Simulation summary

We ran WC on PtAl4Sn [P4/mmm] and found that its theoretical band gap E$_g$ is 0.00 eV. When chalcopyrite ZnSiSb$_2$ (001) (terminated by a half-occupied layer of Sb over ZnSi, from the bulk band edges) is calculated with HSE, the surface electron affinity χ is 3.82 eV. We ran HSE on C$_{28}$H$_{20}$Cl$_6$FeN$_4$ [P$\bar{1}$] and found that its theoretical minimum direct band gap is 3.14 eV and its bandgap calculated with spin–orbit coupling (SOC) is 3.09 eV. We ran r²SCAN on intermetallic CaRhZn$_4$ [Pmma] and found that its ΔH$_f$ is -0.33 eV atom⁻¹. We ran r2SCAN+rVV10 on Tl$_5$GaS$_4$ (thallium gallium sulfide) [Pmmn] and found that its hull distance is 51 meV atom⁻¹, its atomization energy per atom is 3.22 eV atom⁻¹, its mass density is 7.00 g/cc and its ΔH$_f$ (incl. SOC) is -0.450 eV atom⁻¹. We ran sX-LDA on the (111) surface plane of Rb$_2$PdF$_6$ (rubidium palladium fluoride) [Fm$\bar{3}$m] (4.9 Å film) and found that its surface ionization potential is 9.73 eV. When Ag$_4$Cd$_2$SnGeS$_8$ [Pm] is calculated with SCAN, the hole effective mass m$_h$* harmonically averaged over directions is 0.427 mₑ. We ran r2SCAN with spin–orbit coupling on LuCuO3 [Pnma] and found that its valence-band spin-splitting energy is 0.00 meV, its coefficient α of the SOC-induced valence-band spin splitting is 0.00 eV Å, its spin splitting of the conduction band is 0.00 meV and its conduction-band spin-splitting coefficient α is 0.00 eV Å. We ran r²SCAN on tantalum(V) nitride (Ta$_3$N$_5$) [Cmcm] and found that its upper limit of the phonon spectrum is 954 cm^-1, its highest LO phonon frequency at Γ is 954 cm^-1, its DOS-weighted average phonon frequency ω$_{av}$ is 401 cm^-1, its θ$_D$ (from mean phonon frequency) is 770 K, its largest phonon band gap is 0 cm^-1 and its zero-point energy (ZPE) is 74.7 meV atom⁻¹. When Rb$_3$Na$_2$PuF$_9$ (rubidium sodium plutonium fluoride) [P$\bar{3}$m1] is calculated with r2SCAN shifted to the HSE06 gap, the direct absorption onset at α = 1 μm⁻¹ is 4.78 eV, the theoretical E$_{onset}$ − E$_g$ is 0.93 eV, the direct absorption onset at α = 10 μm⁻¹ is 7.51 eV, the absorption coefficient at 589 nm from direct transitions is 0.00 per μm and the limiting efficiency of a 0.5-micrometre-thick solar cell based on the direct absorption spectrum is 0.0 %. We ran r2SCAN+rVV10 on K2SiCl6 [Fm-3m] and found that its hull distance is 24 meV atom⁻¹, its atomization energy per atom is 3.44 eV atom⁻¹ and its mass density is 2.44 g/cc. When CsCmPo$_2$ [R$\bar{3}$m] is calculated with r2SCAN+rVV10 shifted to the HSE06 gap, the refractive index in the long-wavelength limit is 2.69, the electronic contribution to the dielectric constant is 7.22, the real part of the complex refractive index at 589 nm is 3.25, the Δn (long-wavelength limit) is 0.204, the double refraction for 589 nm light is 0.557 and the direct absorption onset at α = 1 μm⁻¹ is 1.89 eV. We ran r2SCAN+U on KNa$_2$Ni$_2$O$_4$ (potassium sodium nickel oxide) [P2$_1$/c] and found that its elastic stiffness C44 is 15.0 GPa, its elastic stiffness C55 is 15.4 GPa, its elastic stiffness C66 is 34.1 GPa, its elastic stiffness C15 is 3.5 GPa, its elastic stiffness C25 is -3.9 GPa and its elastic stiffness C35 is 0.1 GPa. When iron cobaltite (Co$_2$FeO$_4$) [Imma] is calculated with r2SCAN+U shifted to the HSE06 gap, the theoretical E$_{onset}$ − E$_g$ is 0.90 eV, the direct absorption onset at α = 10 μm⁻¹ is 3.54 eV, the absorption coefficient at 589 nm from direct transitions is 0.00 per μm and the limiting efficiency of a 0.5-micrometre-thick solar cell based on the direct absorption spectrum is 2.3 %. When intermetallic La$_2$CoGa [R3m] is calculated with PET-OMat-S (machine-learned potential), the bulk modulus K is 26 GPa. We ran r²SCAN on YPd4As2 [Cmmm] and found that its ε″ (interband, 0.5 eV) is 56, its ε″ (interband, 0.75 eV) is 37, its ε″ (interband, 1 eV) is 29, its ε″ (interband, 1.25 eV) is 22, its ε″ (interband, 1.5 eV) is 17 and its ε″ (interband, 2 eV) is 17. When CaZrTiN$_3$ (calcium zirconium titanium nitride) [P3m1] is calculated with r2SCAN+rVV10, the second-highest principal plasma energy divided by the highest is 1, the planar-surface α$_s$ is 60 %, the T$_{vis}$ (daylight, 10 nm thick film) is 64 %, the plasmonic quality factor −ε$_1$/ε$_2$ at 1550 nm is 0.05, the reflectivity at 1550 nm is 70 % and the reflectivity difference ΔR between polarisations at λ = 1550 nm is 9 points. We ran HSE06+BSE on calcium chloride (CaCl$_2$) [P4$_2$/mnm] and found that its electron–hole binding energy of the lowest direct excitonic state is 1.227 eV and its index of refraction at 589 nm (excitons included) is 1.846. As measured, CaCl2 (phase not stated) has a refractive index of 1.52 (orthorhombic). We ran HISS on zinc-blende ZnTe (+1.2% shear strain between [110] and [001]) and found that its theoretical E$_g$ (direct) is 2.611 eV, its hole effective mass m$_h$* harmonically averaged over directions is 0.242 mₑ, its strain-induced change in total energy is 0.425 meV atom⁻¹ and its shearing stress (τ) is 0.427 GPa. Experiment gives unstrained ZnTe (cubic, F-43m) a band gap of 2.25 eV (300 K). Experiment gives unstrained ZnTe (zinc blende, F-43m) a hole mass of 0.6 m_e (single value). We ran r2SCAN+rVV10 on Rb$_3$BiSc$_2$Se$_6$ (rubidium bismuth scandium selenide) [C2/m] and found that its Sc–Se nearest-neighbor distance is 2.75 Å, its Bi–Se nearest-neighbor distance is 2.92 Å and its Rb–Se nearest-neighbor distance is 3.30 Å. We ran r²SCAN on Fr$_2$NaTlF$_6$ (francium sodium thallium fluoride) [Fm$\bar{3}$m] and found that its min. optical phonon freq. at Γ (imag. as negative) is 57.52 cm^-1. When intermetallic Pd$_5$Cd$_2$In$_2$ (110) [I4/mmm] is calculated with r²SCAN, the γ$_{surf}$ is 1.03 J m-2. When CaFe3Ge2 [P63/mmc] is calculated with r²SCAN, the Bader partial charge averaged over Ca sites is 1.38 e, the Bader partial charge averaged over Fe sites is 0.07 e and the Bader partial charge averaged over Ge sites is -0.80 e. When Cu$_3$OF$_5$ [P$\bar{1}$] is calculated with HSE, the theoretical band gap E$_g$ is 1.47 eV. When intermetallic La$_2$Pd$_4$CuZn$_3$ [P$\bar{4}$m2] is calculated with r²SCAN, the Bader partial charge averaged over La sites is 1.60 e, the Bader partial charge averaged over Pd sites is -0.84 e, the Bader partial charge averaged over Cu sites is -0.11 e and the Bader partial charge averaged over Zn sites is 0.09 e. When Zr$_4$Rh$_2$N (zirconium rhodium nitride) [Fd$\bar{3}$m] is calculated with r²SCAN, the Zr–N nearest-neighbor distance is 2.31 Å and the Zr–Rh nearest-neighbor distance is 2.74 Å. We ran r2SCAN+rVV10 on amorphous 46.2Ta$_2$O$_5$-30.8BaO-7.7La$_2$O$_3$-15.4SiO$_2$ (mol%) (remark: a learned potential made the glass; this method failed its lab check; its conductivities tend to be low) and found that its harmonic (Allen-Feldman) thermal conductivity at 600 K is 0.656 W m-1 K-1. When Eu3PaO6 [R-3] is calculated with r²SCAN, the ΔH$_f$ is -3.54 eV atom⁻¹. We ran r2SCAN+rVV10 on Ba$_4$TeSe$_3$ [Pmmm] (at 600 K) and found that its lattice thermal conductivity is 2.2 W m-1 K-1, its lattice thermal conductivity without isotope scattering is 2.2 W m-1 K-1, its κ$_L$ at 100 nm grain size is 1.7 W m-1 K-1, its lattice thermal diffusivity is 2.0 mm²/s, its constant-volume heat capacity is 1.09 MJ/(m³ K) and its heat-capacity-weighted anharmonic phonon linewidth as a percentage of frequency is 3.5. When In$_3$Te (indium telluride) [Imm2] is calculated with r2SCAN+rVV10, the ε″ (interband, 3 eV) is 14 and the ε″ (interband, 5 eV) is 4.4. We ran HSE06 with spin–orbit coupling on electrons in Hg2P3Cl [C2/c] and found that its peak relaxation-time-normalized power factor at 300 K is 4.6 ×10¹⁰ W/(m K² s), its peak relaxation-time-normalized power factor at 600 K is 14 ×10¹⁰ W/(m K² s) and its peak relaxation-time-normalized power factor at 900 K is 28 ×10¹⁰ W/(m K² s). When intermetallic HfTiV$_4$ [F$\bar{4}$3m] is calculated with r²SCAN, the electric field gradient V$_{zz}$ at Hf is -5.49 ×10²¹ V/m², the Hf quadrupolar asymmetry parameter η$_Q$ is 0.00, the magnitude of the Hf quadrupole coupling constant is 448 MHz, the max. NQR freq. (Hf) is 95.9 MHz, the electric field gradient V$_{zz}$ at Ti is 0.00 ×10²¹ V/m² and the electric field gradient V$_{zz}$ at V is -1.25 ×10²¹ V/m².